Calculated properties

We ran r2SCAN with HSE06 band edges on Li$_{\mathrm{Zn}}$ in CaZnO$_{2}$ (space group Pna2$_{1}$, No. 33) and found that its transition level above valence band (0/-1) is 1.15 eV and its transition level below conduction band (0/-1) is 2.69 eV.

We ran r2SCAN with HSE06 band edges on Na$_{\mathrm{Ca}}$ in double perovskite NaCa$_{2}$IO$_{6}$ (remark: further charges may be stable) and found that its transition level above valence band (0/-1) is 1.48 eV and its transition level below conduction band (0/-1) is 3.41 eV.

When Al on Si's site in AgGeSiP3 (space group Cm) is calculated with r2SCAN with HSE06 band edges, the transition level above valence band (0/-1) is 0.04 eV and the transition level below conduction band (0/-1) is 0.27 eV.

We ran r2SCAN+rVV10 with HSE06 band edges on I$_{\mathrm{Te}}$ in sulvanite Cu$_{3}$NbTe$_{4}$ (remark: further charges may be stable) and found that its transition level above valence band (+1/0) is 1.07 eV and its transition level below conduction band (+1/0) is 0.45 eV.

We ran HSE06 on S$_{\mathrm{O}}$ in cubic lanthanum oxide (remark: further charges may be stable) and found that its transition level above valence band (+4/+2) is 1.31 eV, its transition level below conduction band (+4/+2) is 3.64 eV, its transition level above valence band (+2/0) is 1.80 eV, its transition level below conduction band (+2/0) is 3.14 eV, its transition level above valence band (0/-1) is 4.56 eV and its transition level below conduction band (0/-1) is 0.39 eV.

When the (F$_{\mathrm{N}}$–Li$_{\mathrm{Ga}}$) defect complex in gallium nitride is calculated with r2SCAN, the transition level above valence band (+1/0) is -0.05 eV.

We ran r2SCAN+rVV10 with HSE06 band edges on H$_{\mathrm{i}}$ in CaLaAgTe$_{3}$ (space group P2$_{1}$/m, No. 11) (remark: further charges may be stable) and found that its transition level above valence band (+1/-1) is 0.79 eV and its transition level below conduction band (+1/-1) is 0.47 eV.

When Sc$_{\mathrm{Ca}}$ in CaSc$_{2}$TiO$_{6}$ (space group R3, No. 146) is calculated with r2SCAN with HSE06 band edges (remark: further charges may be stable; Its formation energy is below zero at every Fermi level, so either the crystal takes up this defect in bulk, or a competing phase that would limit it isn't listed), the transition level above valence band (+1/0) is 4.10 eV and the transition level below conduction band (+1/0) is 1.11 eV.

When Ba on Hf's site next to F on O's site in monoclinic HfO2 (space group P21/c) is calculated with PBE0 (remark: the host may rearrange around Ba_Hf–F_O(+1)), the transition level above valence band (+1/-1) is 1.76 eV.

We ran r2SCAN with HSE06 band edges on O$_{\mathrm{F}}$ in lithium tetrafluoroaurate (space group C2/c, No. 15) (8f (0.11, 0.1, 0.68)) and found that its transition level above valence band (0/-1) is 3.57 eV and its transition level below conduction band (0/-1) is 0.77 eV.

When Sr$_{\mathrm{Ti}}$ in Sr$_{2}$TiO(PO$_{4}$)$_{2}$ (space group Cc, No. 9) is calculated with r2SCAN with HSE06 band edges, the transition level above valence band (-1/-2) is 1.42 eV and the transition level below conduction band (-1/-2) is 3.12 eV.

When O$_{\mathrm{i}}$ in Ca$_{2}$TiO$_{4}$ (space group Pnma, No. 62) is calculated with r2SCAN with HSE06 band edges, the transition level above valence band (+1/0) is 0.86 eV, the transition level below conduction band (+1/0) is 4.97 eV, the transition level above valence band (0/-1) is 2.40 eV, the transition level below conduction band (0/-1) is 3.43 eV, the transition level above valence band (-1/-2) is 2.94 eV and the transition level below conduction band (-1/-2) is 2.89 eV.

We ran HSE06 on O$_{\mathrm{i}}$ in Mg$_{2}$Ti$_{3}$O$_{8}$ (space group P6$_{3}$mc, No. 186) and found that its transition level above valence band (+3/+1) is 1.28 eV, its transition level below conduction band (+3/+1) is 3.11 eV, its transition level above valence band (+1/0) is 1.76 eV and its transition level below conduction band (+1/0) is 2.64 eV.

We ran HSE06 on Mg$_{\mathrm{Al}}$ in ZnAl$_{2}$GeN$_{4}$ (space group I$\bar{4}$2m, No. 121) (remark: further charges may be stable) and found that its transition level above valence band (0/-1) is 0.54 eV and its transition level below conduction band (0/-1) is 3.69 eV.

When Ta$_{\mathrm{Lu}}$ in lutetium tantalate (space group I4$_{1}$/a, No. 88) is calculated with HSE06 (remark: further charges may be stable), the transition level above valence band (+2/+1) is 4.40 eV, the transition level below conduction band (+2/+1) is 1.61 eV, the transition level above valence band (+1/0) is 5.28 eV and the transition level below conduction band (+1/0) is 0.73 eV.

When F$_{\mathrm{Te}}$ in AgInTeS (space group Cc, No. 9) is calculated with r2SCAN+rVV10 with HSE06 band edges, the transition level above valence band (+1/-1) is 1.02 eV and the transition level below conduction band (+1/-1) is 0.13 eV.